| formula | space group | case | theory | result |
|---|---|---|---|---|
| Dy2OS2 | Pnma | for T = 600 K | r2SCAN | 100 × F_cubic/F_harmonic at classical thermal displacements 22; percentage share of four-phonon interactions in the scattering of heat-conducting phonons 9; coherences' conductivity κC as a percentage of total lattice thermal conductivity 9 |
| BiZnO2Cl | P21/m | - | r²SCAN+rVV10 | energy above the hull (EAH) 76 meV/atom; cohesive energy Ec 3.74 eV/atom; crystallographic density Dx 6.41 g/cc; formation energy E_f calculated with spin–orbit coupling (SOC) -1.408 eV/atom |
| Co5AuS8 | F-43m | - | r2SCAN | average partial charge on cobalt by Bader partitioning 0.80 e; average partial charge on gold by Bader partitioning 0.24 e; average partial charge on sulfur by Bader partitioning -0.53 e |
| LuCoGa5 | P4/mmm | - | PBEsol | mean atomic volume 16.2 Å3/atom |
| K2Na2SnO4 | C2/m | - | evGW0@r²SCAN | calculated Eg^dir 2.939 eV |
| Cu2SiO3(O2) | P2/c | - | r2SCAN | formation energy per atom -1.35 eV/atom |
| Na2LaIrO6 | P21/c | - | r2SCAN | mean atomic volume 13.5 Å3/atom |
| antifluorite dirubidium oxide(110) surface | - | terminated by half a plane of Rb2O over Rb2O, from the bulk band edges | r²SCAN+rVV10 | surface ionisation energy 2.19 eV |
| CoV2S6 | C2/m | - | r²SCAN+rVV10 | layer thickness d (between outermost atomic centres) 3.41 Å; centre-to-centre layer separation in the crystal 5.80 Å; closest interlayer contact distance 3.35 Å |
| Zr6Ir7Ga16 | Fm-3m | - | r2SCAN | Ga 4p PDOS per atom integrated over occupied states 2.2; mean energy of the filled gallium 4p states measured from the Fermi level -3.91 eV |
| LiMnIn4Se8 | R3m | - | r²SCAN+rVV10 | formation energy per atom -0.77 eV/atom |
| TaRu7 | P-6m2 | - | r2SCAN | vibrational Helmholtz free energy at 50 K 32 meV/atom; vibrational Helmholtz free energy at 100 K 30 meV/atom; vibrational Helmholtz free energy at 200 K 14 meV/atom; vibrational Helmholtz free energy at 298 K -13 meV/atom; vibrational Helmholtz free energy at 600 K -139 meV/atom; vibrational Helmholtz free energy at 1000 K -364 meV/atom |
| RhIr2Zn | C2/m | - | r2SCAN | partial DOS of Rh 4d states at EF per eV and Rh atom 1.10; partial DOS of Ir 5d states at EF per eV and Ir atom 1.11; partial DOS of Zn 3d states at EF per eV and Zn atom 0.030 |
| CuBe2GaTe4 | I-42m | - | an optimally tuned hybrid with spin-orbit coupling | calculated energy band gap 1.62 eV |
| Rb2HgV2O7 | R-3m | - | r²SCAN shifted to the HSE06 gap | static refractive index n(0) 1.83; ion-clamped dielectric constant 3.33; refractive index at 589 nm 1.87; long-wavelength birefringence 0.080; Δn at 589 nm 0.085; V-number 24 |
| Cu5Au6 | Immm | - | r2SCAN | B0 141 GPa |
| Ni5(PO4)4 | P-1 | - | r²SCAN+U | average partial charge on nickel by Bader partitioning 1.47 e; average partial charge on phosphorus by Bader partitioning 3.88 e; average partial charge on oxygen by Bader partitioning -1.43 e |
| Na2Tl3PuO6 | C2/m | - | r²SCAN+U | energy above the hull (EAH) 108 meV/atom; crystallographic density Dx 8.36 g/cc |
| HfNbV4 | F-43m | - | MACE-MPA-0 (machine-learned potential) | B0 161 GPa |
| C7Cl9N | Fdd2 | - | rVV10 | calculated Eg^dir 3.277 eV |
| ScAl2BN4 | R3m | - | PBEsol | mean atomic volume 10.2 Å3/atom |
| BaRh3GeB | Cmcm | - | r2SCAN | colour parameter L* 75; a* (CIELAB colour) 0.00; CIE b* 2; chroma C* 2 |
| VBO4 | I-4 | - | r2SCAN | self-trapping energy EST of a hole 0.47 eV; self-trapped hole (STH) level above Ev 1.19 eV |
| Sr5SiSb2 | Pnma | - | r²SCAN+rVV10 | Vzz(Si) 2.93 ×10²¹ V/m²; asymmetry parameter η of the Si EFG tensor 0.80; Vzz(Sb) 4.74 ×10²¹ V/m²; asymmetry parameter η of the Sb EFG tensor 0.92; abs(CQ) for Sb 62.3 MHz; highest pure quadrupole resonance frequency of antimony 16.7 MHz |